Q: What does DFT (PBEsol) give for BaNiTe2O8 in R-3 (spins up-up-down)?
A: The magnetization M is 0.06 Bohr magnetons per atom.

Task: estimate the r2SCAN meta-GGA result for V3Mn2Fe in P-3m1.
Answer: magnetization M 0.20 Bohr magnetons per atom

Q: What does r2SCAN meta-GGA give for FeMoTa6 in I4/mmm, #139?
A: The magnetization M is 0.00 Bohr magnetons per atom.

Task: estimate the r2SCAN meta-GGA result for GeRa in P212121, #19.
Answer: magnetization M 0.00 Bohr magnetons per atom